Calculated properties

melilite-type Ge2OS6Sr2Zn by HSE06 → calculated band gap 3.59 eV [experiment: band gap = 3.73 eV (tetragonal)]
tetragonal ordered Sn0.25Ge0.125Si0.625 in P-42m, under uniaxial strain of +1.5% in the [110] direction by HSE06 → calculated band gap 0.69 eV